Computed values

Crystal	Symmetry	Method	Remark	Result
Er2GeO5	C2/c	HSE06	4f levels left out	calculated smallest valence-to-conduction band separation at the same k-point 5.72 eV
CuSbS3	P21/c	HSE06+D3	-	calculated smallest valence-to-conduction band separation at the same k-point 1.54 eV; calculated density 4.59 g/cc; E_compound − E_competing phases 97 meV/atom
Ba4PbO6	R-3c	HSE06	-	calculated smallest valence-to-conduction band separation at the same k-point 3.26 eV; calculated Eg^SOC 3.27 eV
K3Ba2NpSe6	C2/m	HSE06	-	calculated smallest valence-to-conduction band separation at the same k-point 1.05 eV